First-principles data

* Al1 La3 S7 V1 [#173], temperature: 600 K: DFT-r2SCAN frequency below which phonons contribute 50% of κ_L in 100 nm grains 46 cm^-1, frequency below which phonons contribute 90% of κ_L in 100 nm grains 138 cm^-1
* Mo1 S1 Se3 W1 [#156], temperature: 300 K: r²SCAN+rVV10 frequency below which phonons contribute 50% of κ_L in 100 nm grains 92 cm^-1, frequency below which phonons contribute 90% of κ_L in 100 nm grains 139 cm^-1